hexagonal TaYN2 [P63/mmc] by r²SCAN -> density 10.26 g/cm³, cohesive energy 7.05 eV/atom, states at Fermi level 0.023 per eV per atom
monoclinic SrP3 [C2/m] by r²SCAN+rVV10 -> density 3.42 g/cm³, energy above competing phases -41 meV/atom, cohesive energy 3.94 eV/atom, states at Fermi level 0.01 per eV per atom
amorphous Y0.35Si0.3B0.2Al0.15O1.65 by r²SCAN+rVV10 (remark: a learned potential made the glass) -> density 3.57 g/cm³
trigonal BiTeF [P3m1] by r²SCAN+D3(BJ) -> density 7.953 g/cm³, mean distance to the nearest neighbour 2.688 Å, lattice constant a 4.205 Å, mean distance from the Te site to its 3 nearest neighbours 3.004 Å
tetragonal BiCo13La6 [I4/mcm] by r²SCAN -> density 7.84 g/cm³
TiMo5RuAg [Pmm2] by PBEsol -> density 10.02 g/cm³, mean distance to the nearest neighbour 2.493 Å, lattice constant a 4.966 Å, lattice constant b 4.978 Å, lattice constant c 4.939 Å, mean distance from the Ru site to its 12 nearest neighbours 2.760 Å
cubic AmLiFr2Cl6 [Fm-3m] by r²SCAN+rVV10 -> density 5.12 g/cm³
trigonal In2Mg3Cl8 [P-3m1] by r²SCAN+rVV10 -> density 2.78 g/cm³, cohesive energy 3.45 eV/atom
Bi2FeO6 [P321] by r²SCAN+U -> density 8.14 g/cm³, formation energy with spin-orbit coupling -1.122 eV/atom
Tl3AgTe2 [P21/c] by r²SCAN+rVV10 -> density 8.84 g/cm³, energy above competing phases -1 meV/atom, cohesive energy 2.83 eV/atom
Ti2SeS5 [Pm] by HSE06+D3 -> density 3.647 g/cm³, mean distance to the nearest neighbour 2.265 Å, lattice constant a 4.966 Å, lattice constant b 3.403 Å, lattice constant c 9.091 Å, β of the conventional cell 96.77 °
rhombohedral Ga3Ni4Ge4 [R-3m] by LDA -> density 7.97 g/cm³, energy above competing phases 21 meV/atom, states at Fermi level 0.28 per eV per atom
TaW2Si6 [C222] by r²SCAN -> density 9.68 g/cm³, energy above competing phases 55 meV/atom, cohesive energy 6.07 eV/atom, states at Fermi level 0.21 per eV per atom
monoclinic TiHfS4 [P2/m] by HSE06+D3 -> density 4.624 g/cm³, mean distance to the nearest neighbour 2.442 Å, lattice constant a 6.070 Å, lattice constant b 3.509 Å, lattice constant c 12.12 Å, β of the conventional cell 99.36 °
CaIrO3-type zinc metagermanate by HSE06 -> density 6.635 g/cm³, mean distance to the nearest neighbour 1.929 Å, lattice constant a 2.806 Å, lattice constant b 9.449 Å, lattice constant c 7.022 Å, mean distance from the Zn site to its 8 nearest neighbours 2.271 Å
Ca2NiSi [R3m] by r²SCAN -> density 2.63 g/cm³, energy above competing phases 17 meV/atom, cohesive energy 3.84 eV/atom, states at Fermi level 0.60 per eV per atom